Calculated properties

When Ba2Ru3O10 (barium ruthenium oxide) (C2/m) (at 600 K) is calculated with r2SCAN, the cubic forces at classical thermal displacements percent of harmonic is 24, the four phonon percent of heat carrying phonons scattering is 20 and the tunnelling percent of conductivity is 51.